DFT results

1. Nb6Mn6Ge3SiBAs [P3], double counting: fixed, bands: r2scan, kelvin: 600: r2SCAN+DMFT at 600 K with a fixed double counting, paramagnetic energy gap from paramagnetic DMFT 0.0 eV, largest long-lived local moment of the paramagnet along a single axis from dynamical mean-field theory 0.86 Bohr magnetons, maximum DMFT instantaneous local moment √⟨m_z²⟩ 2.18 Bohr magnetons
2. Mn₃Ga₂Al₂ [No. 12]: PBEsol+DMFT at 600 K with a fixed double counting, paramagnetic energy gap from paramagnetic DMFT 0.0 eV, maximum DMFT instantaneous local moment √⟨m_z²⟩ 3.16 Bohr magnetons, largest long-lived local moment of the paramagnet along a single axis from dynamical mean-field theory 2.83 Bohr magnetons
3. Co4InGe3 [R3]: r2SCAN+DMFT at 600 K with a fixed double counting, paramagnetic energy gap from paramagnetic DMFT 0.0 eV, maximum DMFT instantaneous local moment √⟨m_z²⟩ 1.39 Bohr magnetons, largest long-lived local moment of the paramagnet along a single axis from dynamical mean-field theory 0.27 Bohr magnetons
4. Heusler Ir₂MnAl, double counting: fixed, kelvin: 600: r2SCAN+DMFT at 600 K with a fixed double counting, paramagnetic energy gap from paramagnetic DMFT 0.0 eV, largest long-lived local moment of the paramagnet along a single axis from dynamical mean-field theory 3.65 Bohr magnetons, maximum DMFT instantaneous local moment √⟨m_z²⟩ 3.80 Bohr magnetons
5. B2 MnZn [Pm-3m]: r2SCAN+DMFT at 600 K with a fixed double counting, paramagnetic energy gap from paramagnetic DMFT 0.0 eV, maximum DMFT instantaneous local moment √⟨m_z²⟩ 3.27 Bohr magnetons, largest long-lived local moment of the paramagnet along a single axis from dynamical mean-field theory 3.03 Bohr magnetons
6. Cr₂CN [No. 12], double counting: fixed, bands: r2scan, kelvin: 600: r2SCAN+DMFT at 600 K with a fixed double counting, paramagnetic energy gap from paramagnetic DMFT 0.0 eV, maximum DMFT instantaneous local moment √⟨m_z²⟩ 2.29 Bohr magnetons
7. AgNiO₃ [No. 65], double counting: fixed, bands: r2scan, kelvin: 600: r2SCAN+DMFT at 600 K with a fixed double counting, paramagnetic energy gap from paramagnetic DMFT 0.0 eV, DMFT quasiparticle mass enhancement m*/mb 1.50, DMFT electronic specific heat coefficient per formula unit 7.4 mJ/(mol K²), largest long-lived local moment of the paramagnet along a single axis from dynamical mean-field theory 0.29 Bohr magnetons, maximum DMFT instantaneous local moment √⟨m_z²⟩ 1.22 Bohr magnetons
8. CaNiN [No. 131], double counting: following, bands: pbesol, kelvin: 600: PBEsol+DMFT at 600 K, paramagnetic energy gap from paramagnetic DMFT 0.0 eV, DMFT electronic specific heat coefficient per formula unit 5.4 mJ/(mol K²), largest long-lived local moment of the paramagnet along a single axis from dynamical mean-field theory 0.20 Bohr magnetons, maximum DMFT instantaneous local moment √⟨m_z²⟩ 1.03 Bohr magnetons
9. D03 Fe₃Ga: r2SCAN+DMFT at 600 K with a fixed double counting, paramagnetic energy gap from paramagnetic DMFT 0.0 eV, maximum DMFT instantaneous local moment √⟨m_z²⟩ 2.62 Bohr magnetons, largest long-lived local moment of the paramagnet along a single axis from dynamical mean-field theory 2.32 Bohr magnetons
10. TiNiPd₆Te [No. 139], double counting: fixed, bands: pbesol, kelvin: 600: PBEsol+DMFT at 600 K with a fixed double counting, paramagnetic energy gap from paramagnetic DMFT 0.0 eV, largest long-lived local moment of the paramagnet along a single axis from dynamical mean-field theory 0.81 Bohr magnetons, maximum DMFT instantaneous local moment √⟨m_z²⟩ 1.57 Bohr magnetons
11. Ti₆N [No. 163], double counting: fixed, bands: r2scan, kelvin: 600: r2SCAN+DMFT at 600 K with a fixed double counting, paramagnetic energy gap from paramagnetic DMFT 0.0 eV, DMFT quasiparticle mass enhancement m*/mb 1.16, DMFT electronic specific heat coefficient per formula unit 14.1 mJ/(mol K²), largest long-lived local moment of the paramagnet along a single axis from dynamical mean-field theory 0.08 Bohr magnetons, maximum DMFT instantaneous local moment √⟨m_z²⟩ 1.60 Bohr magnetons
12. V₆Rh₇Bi₇ [No. 146], double counting: fixed, kelvin: 600: PBEsol+DMFT at 600 K with a fixed double counting, paramagnetic energy gap from paramagnetic DMFT 0.0 eV, DMFT quasiparticle mass enhancement m*/mb 1.58, DMFT electronic specific heat coefficient per formula unit 68.6 mJ/(mol K²), largest long-lived local moment of the paramagnet along a single axis from dynamical mean-field theory 0.65 Bohr magnetons, maximum DMFT instantaneous local moment √⟨m_z²⟩ 2.06 Bohr magnetons
13. Hf₃V₆MnAl₂ [No. 156], double counting: fixed, bands: r2scan, kelvin: 600: r2SCAN+DMFT at 600 K with a fixed double counting, paramagnetic energy gap from paramagnetic DMFT 0.0 eV, long-time μ_loc (DMFT) 2.65 Bohr magnetons, equal-time local moment from DMFT 3.15 Bohr magnetons
14. Y₁₂MgCo₅ [No. 71]: r2SCAN+DMFT at 600 K with a fixed double counting, paramagnetic energy gap from paramagnetic DMFT 0.0 eV, DMFT quasiparticle mass enhancement m*/mb 1.12, DMFT electronic specific heat coefficient per formula unit 42.9 mJ/(mol K²), maximum DMFT instantaneous local moment √⟨m_z²⟩ 1.44 Bohr magnetons, largest long-lived local moment of the paramagnet along a single axis from dynamical mean-field theory 0.21 Bohr magnetons
15. HfNbInC [P-3m1]: r2SCAN+DMFT at 600 K with a fixed double counting, paramagnetic energy gap from paramagnetic DMFT 0.0 eV, DMFT quasiparticle mass enhancement m*/mb 1.05, DMFT electronic specific heat coefficient per formula unit 2.5 mJ/(mol K²), maximum DMFT instantaneous local moment √⟨m_z²⟩ 1.69 Bohr magnetons, largest long-lived local moment of the paramagnet along a single axis from dynamical mean-field theory 0.07 Bohr magnetons
16. trigonal Ti₂C [No. 166], double counting: fixed, bands: r2scan, kelvin: 600: r2SCAN+DMFT at 600 K with a fixed double counting, paramagnetic energy gap from paramagnetic DMFT 0.0 eV, DMFT quasiparticle mass enhancement m*/mb 1.14, largest long-lived local moment of the paramagnet along a single axis from dynamical mean-field theory 0.10 Bohr magnetons, maximum DMFT instantaneous local moment √⟨m_z²⟩ 1.55 Bohr magnetons